DFT results

BaY4Ag5 in #123
functional: r²SCAN
bare conduction-electron plasma energy Ep: 4.05 eV
minimum principal-axis bare plasma energy ħω_p,min: 2.67 eV
energy of the lowest plasmon mode: 10.94 eV
plasmonic figure of merit −ε′/ε″ at 633 nm: 0.27
solar absorptance αs (opaque): 40 %
T_lum (film thickness 10 nm): 51 %

Mg5In in #8
functional: r²SCAN
bare conduction-electron plasma energy Ep: 6.78 eV
minimum principal-axis bare plasma energy ħω_p,min: 6.33 eV
energy of the lowest plasmon mode: 11.14 eV
plasmonic figure of merit −ε′/ε″ at 633 nm: 2.7
solar absorptance αs (opaque): 11 %
T_lum (film thickness 10 nm): 20 %

TaNb14Ir in #65
functional: r²SCAN
bare conduction-electron plasma energy Ep: 6.04 eV
minimum principal-axis bare plasma energy ħω_p,min: 5.20 eV
energy of the lowest plasmon mode: 11.19 eV
plasmonic figure of merit −ε′/ε″ at 633 nm: 0.31
solar absorptance αs (opaque): 31 %
T_lum (film thickness 10 nm): 19 %

Ag2Au3Ge in #65
functional: r²SCAN
bare conduction-electron plasma energy Ep: 7.05 eV
minimum principal-axis bare plasma energy ħω_p,min: 6.53 eV
plasmonic figure of merit −ε′/ε″ at 633 nm: 1.2
solar absorptance αs (opaque): 25 %
T_lum (film thickness 10 nm): 28 %
width of the hyperbolic region: 0.00 eV

ScZr6Zn2 in #12
functional: r²SCAN
bare conduction-electron plasma energy Ep: 2.69 eV
minimum principal-axis bare plasma energy ħω_p,min: 2.21 eV
energy of the lowest plasmon mode: 15.32 eV
plasmonic figure of merit −ε′/ε″ at 633 nm: 0.10
solar absorptance αs (opaque): 40 %
T_lum (film thickness 10 nm): 20 %

Sr2Zn2Al in #71
functional: r²SCAN
bare conduction-electron plasma energy Ep: 4.30 eV
minimum principal-axis bare plasma energy ħω_p,min: 2.67 eV
energy of the lowest plasmon mode: 10.40 eV
plasmonic figure of merit −ε′/ε″ at 633 nm: 0.58
solar absorptance αs (opaque): 39 %
T_lum (film thickness 10 nm): 32 %

Zr5Al2Sb in I4/mcm
functional: r²SCAN
bare conduction-electron plasma energy Ep: 2.39 eV
minimum principal-axis bare plasma energy ħω_p,min: 2.06 eV
energy of the lowest plasmon mode: 16.35 eV
solar absorptance αs (opaque): 47 %
T_lum (film thickness 10 nm): 29 %
width of the hyperbolic region: 0.00 eV

Mg6AuZn5 in #10
functional: r²SCAN
bare conduction-electron plasma energy Ep: 7.66 eV
minimum principal-axis bare plasma energy ħω_p,min: 7.40 eV
energy of the lowest plasmon mode: 11.62 eV
plasmonic figure of merit −ε′/ε″ at 633 nm: 3.3
solar absorptance αs (opaque): 13 %
T_lum (film thickness 10 nm): 26 %

Ag2Au2Zn7 in #12
functional: r²SCAN
bare conduction-electron plasma energy Ep: 7.89 eV
minimum principal-axis bare plasma energy ħω_p,min: 7.30 eV
energy of the lowest plasmon mode: 9.70 eV
plasmonic figure of merit −ε′/ε″ at 633 nm: 1.1
solar absorptance αs (opaque): 20 %
T_lum (film thickness 10 nm): 22 %

Sr2MgIr4Sb3 in #115
functional: r²SCAN
bare conduction-electron plasma energy Ep: 3.37 eV
minimum principal-axis bare plasma energy ħω_p,min: 3.07 eV
energy of the lowest plasmon mode: 15.10 eV
solar absorptance αs (opaque): 46 %
T_lum (film thickness 10 nm): 29 %
width of the hyperbolic region: 0.00 eV

AgAu3Zn8 in #69
functional: r²SCAN
bare conduction-electron plasma energy Ep: 7.84 eV
minimum principal-axis bare plasma energy ħω_p,min: 6.90 eV
energy of the lowest plasmon mode: 8.05 eV
plasmonic figure of merit −ε′/ε″ at 633 nm: 1.3
solar absorptance αs (opaque): 20 %
T_lum (film thickness 10 nm): 28 %

Y2Cu6Zn in #164
functional: r²SCAN
bare conduction-electron plasma energy Ep: 4.65 eV
energy of the lowest plasmon mode: 12.81 eV
plasmonic figure of merit −ε′/ε″ at 633 nm: 0.96
solar absorptance αs (opaque): 30 %
T_lum (film thickness 10 nm): 32 %
width of the hyperbolic region: 0.00 eV

CsAmSe2 in #166
functional: r²SCAN+rVV10
bare conduction-electron plasma energy Ep: 1.43 eV
solar absorptance αs (opaque): 81 %
T_lum (film thickness 10 nm): 71 %
mean ε2 over 800–2500 nm (interband only, no Drude term): 1.5

RhZnAl4 in I41/amd
functional: r²SCAN
bare conduction-electron plasma energy Ep: 6.57 eV
energy of the lowest plasmon mode: 16.05 eV
plasmonic figure of merit −ε′/ε″ at 633 nm: 1.2
solar absorptance αs (opaque): 28 %
T_lum (film thickness 10 nm): 46 %
width of the hyperbolic region: 0.00 eV

CaNi2Ga2B in #123
functional: r²SCAN
bare conduction-electron plasma energy Ep: 4.64 eV
minimum principal-axis bare plasma energy ħω_p,min: 3.27 eV
energy of the lowest plasmon mode: 14.61 eV
solar absorptance αs (opaque): 45 %
T_lum (film thickness 10 nm): 34 %
width of the hyperbolic region: 0.00 eV

Pt3AgGa2 in #123
functional: r²SCAN
bare conduction-electron plasma energy Ep: 6.64 eV
minimum principal-axis bare plasma energy ħω_p,min: 6.11 eV
plasmonic figure of merit −ε′/ε″ at 633 nm: 0.21
solar absorptance αs (opaque): 37 %
T_lum (film thickness 10 nm): 30 %
width of the hyperbolic region: 0.00 eV

SmZn2 in Imma
functional: r²SCAN
bare conduction-electron plasma energy Ep: 3.92 eV
minimum principal-axis bare plasma energy ħω_p,min: 3.42 eV
energy of the lowest plasmon mode: 12.88 eV
plasmonic figure of merit −ε′/ε″ at 633 nm: 0.36
solar absorptance αs (opaque): 41 %
T_lum (film thickness 10 nm): 33 %

beta-Ti3Au in Pm-3n
functional: r²SCAN
bare conduction-electron plasma energy Ep: 2.65 eV
energy of the lowest plasmon mode: 13.81 eV
plasmonic figure of merit −ε′/ε″ at 633 nm: 0.72
solar absorptance αs (opaque): 36 %
T_lum (film thickness 10 nm): 25 %
mean ε2 over 800–2500 nm (interband only, no Drude term): 54

MgPd3Ga in #63
functional: r²SCAN
bare conduction-electron plasma energy Ep: 5.97 eV
minimum principal-axis bare plasma energy ħω_p,min: 5.62 eV
plasmonic figure of merit −ε′/ε″ at 633 nm: 0.96
solar absorptance αs (opaque): 31 %
T_lum (film thickness 10 nm): 43 %
width of the hyperbolic region: 0.00 eV

YHfRh2 in P4/mmm
functional: r²SCAN
bare conduction-electron plasma energy Ep: 5.20 eV
minimum principal-axis bare plasma energy ħω_p,min: 4.91 eV
energy of the lowest plasmon mode: 11.68 eV
plasmonic figure of merit −ε′/ε″ at 633 nm: 0.04
solar absorptance αs (opaque): 44 %
T_lum (film thickness 10 nm): 39 %

Zr4CSb2As in #164
functional: r²SCAN
bare conduction-electron plasma energy Ep: 3.14 eV
minimum principal-axis bare plasma energy ħω_p,min: 2.79 eV
energy of the lowest plasmon mode: 17.78 eV
solar absorptance αs (opaque): 47 %
T_lum (film thickness 10 nm): 25 %
width of the hyperbolic region: 0.00 eV

PdNTe in P21/c
functional: r²SCAN+rVV10
bare conduction-electron plasma energy Ep: 2.87 eV
minimum principal-axis bare plasma energy ħω_p,min: 0.09 eV
energy of the lowest plasmon mode: 7.65 eV
plasmonic figure of merit −ε′/ε″ at 633 nm: 0.63
solar absorptance αs (opaque): 54 %
T_lum (film thickness 10 nm): 54 %

Ni2PtAl3 in #123
functional: r²SCAN
bare conduction-electron plasma energy Ep: 6.72 eV
minimum principal-axis bare plasma energy ħω_p,min: 6.22 eV
energy of the lowest plasmon mode: 19.28 eV
plasmonic figure of merit −ε′/ε″ at 633 nm: 0.02
solar absorptance αs (opaque): 36 %
T_lum (film thickness 10 nm): 40 %

Y4Pd15In in #123
functional: r²SCAN
bare conduction-electron plasma energy Ep: 3.63 eV
minimum principal-axis bare plasma energy ħω_p,min: 2.93 eV
energy of the lowest plasmon mode: 9.44 eV
solar absorptance αs (opaque): 48 %
T_lum (film thickness 10 nm): 19 %
width of the hyperbolic region: 0.00 eV